Simulation summary

With PBEsol, we obtain for MnCo<sub>2</sub>Al<sub>3</sub> in P4/mmm, tetragonal (remark: other calculations of this phase find no net moment) a magnetic moment per formula unit of 1.81 μB. With r2SCAN+rVV10, we obtain for C<sub>13</sub>H<sub>15</sub>CuN<sub>3</sub>O<sub>5</sub> in Pc, monoclinic a magnetic moment per formula unit of 0.00 μB. Calculations on Eu<sub>3</sub>HgSTe<sub>3</sub> in R3m, rhombohedral with HSEsol (remark: another spin order may be lower) yield a magnetic moment per formula unit of 21.00 μB. Calculations on TiMn<sub>2</sub> in I4/mmm, tetragonal with r2SCAN yield a magnetic moment per formula unit of 0.00 μB. With r2SCANh, we obtain for CuInTe<sub>2</sub> in I-42d, tetragonal a magnetic moment per formula unit of 0.00 μB. With r2SCAN+U, we obtain for Ni<sub>3</sub>Si<sub>4</sub>O<sub>10</sub>(O<sub>2</sub>)<sub>2</sub> in P-1, triclinic a magnetic moment per formula unit of 0.00 μB. Calculations on CsKFe<sub>4</sub>O<sub>7</sub> in P312, trigonal with r2SCAN yield a magnetic moment per formula unit of 0.00 μB. Calculations on Zn4HfN4 in Pnma with r2SCAN yield a magnetic moment per formula unit of 0.00 μB.